Computed values

According to r2SCAN meta-GGA, MgHgSi2As4 (I-4) has a net moment of 0.00 μB per formula unit.
At the r2SCAN+rVV10 level, Nb3O4(PO4)2F (P21/c) shows a net moment of 0.00 μB per formula unit.
At the r2SCAN meta-GGA level, LiPd2Si (Fm-3m) shows a net moment of 0.00 μB per formula unit.
According to r2SCANh, Cu2HfSe3 (C2/m) has a net moment of 0.00 μB per formula unit.